Task: estimate the r2SCAN+rVV10 result for BaMnN3 [Cmcm, orthorhombic].
Answer: volume of the conventional unit cell (Z = 4) 289.2 Å³ and volume per atom 14.46 Å³

Q: What does OFR2 give for Ti5Mo [Cmmm, orthorhombic]?
A: The volume of the conventional unit cell (Z = 2) is 199.8 Å³.

Task: estimate the HSE06 hybrid DFT result for BPO4 [Cc, monoclinic].
Answer: volume of the conventional unit cell (24 atoms) 262.3 Å³ and volume per atom 10.93 Å³

Task: estimate the r2SCAN meta-GGA result for Cs3V2O5F4 [P1, triclinic].
Answer: volume of the conventional unit cell (Z = 2) 586.3 Å³

Task: estimate the r2SCAN meta-GGA result for K2Ge4O9 [P63/m, hexagonal].
Answer: volume of the conventional unit cell 412.5 Å³, number of formula units Z 2 and volume per atom 13.75 Å³

Task: estimate the r2SCAN meta-GGA result for HfIr2NiSi4 [Pm, monoclinic].
Answer: volume of the conventional unit cell 120.0 Å³ and number of atoms in the cell 8

Q: What does r2SCAN meta-GGA give for GdAlTeO6 [P-31c, trigonal]?
A: The volume of the conventional unit cell (18 atoms) is 218.5 Å³.

Task: estimate the DFT-LDA result for AgSn [P-3m1, trigonal].
Answer: volume of the conventional unit cell (Z = 2) 84.09 Å³ and volume per atom 21.02 Å³

Task: estimate the MACE-MPA-0 (machine-learned potential) result for Fe2SbSe [P-6m2, hexagonal].
Answer: volume of the conventional unit cell (4 atoms) 65.71 Å³

Task: estimate the DFT-LDA result for Li2AlBSe4 [I-4, tetragonal].
Answer: volume of the conventional unit cell 314.6 Å³, number of formula units Z 2 and volume per atom 19.66 Å³

Task: estimate the HSE06 hybrid DFT result for TaRh [Pmma].
Answer: volume of the conventional unit cell (4 atoms) 62.55 Å³ and volume per atom 15.64 Å³

Task: estimate the r2SCAN+D3(BJ) result for HfZrCl4Br4 [P2, monoclinic].
Answer: volume of the conventional unit cell 301.3 Å³, number of formula units Z 1 and volume per atom 30.13 Å³